{"compound": "TaCr₂MnO₈", "space_group": "Cm, no. 8", "method": "PBEsol", "remark": "another spin order may be lower", "total spin moment [μB/formula unit]": 8.00}
{"compound": "RbMnCl2F", "space_group": "P4/mmm", "method": "r²SCAN+U", "total spin moment [μB/formula unit]": 0.00}
{"compound": "MgCu₂", "space_group": "P6₃/mmc, no. 194", "method": "r2SCAN", "total spin moment [μB/formula unit]": 0.00}
{"compound": "K₃Na₃ScCl₈", "space_group": "R-3m, no. 166", "method": "r²SCAN+rVV10", "total spin moment [μB/formula unit]": 0.00}
{"compound": "W5Si3-type Cr₅Si₃", "method": "vdW-DF3-opt2", "total spin moment [μB/formula unit]": 0.00}
{"compound": "Mg₃HgTe₄", "space_group": "P-43m, no. 215", "method": "HSEsol", "total spin moment [μB/formula unit]": 0.00}
{"compound": "Tl₂InTaS₅", "space_group": "I4/mmm, no. 139", "method": "r2SCAN", "total spin moment [μB/formula unit]": 0.00}
{"compound": "Zr3N4", "space_group": "C2/m", "method": "r2SCAN", "total spin moment [μB/formula unit]": 0.00}
{"compound": "SrPbLu₂O₆", "space_group": "R3, no. 146", "method": "r2SCAN", "total spin moment [μB/formula unit]": 0.00}
{"compound": "CaTi(BO3)2", "space_group": "R-3", "method": "r2SCAN", "total spin moment [μB/formula unit]": 0.00}
{"compound": "Ni₂PCl", "space_group": "P3m1, no. 156", "method": "PBEsol", "total spin moment [μB/formula unit]": 0.42}
{"compound": "GdOsH₆", "space_group": "R3m, no. 160", "method": "r2SCAN", "total spin moment [μB/formula unit]": 0.00}